Calculated properties

1. Hf$_2$SnS$_5$Se (Cm), atomically thin sheet, 1L: LDA surface IP 6.3 eV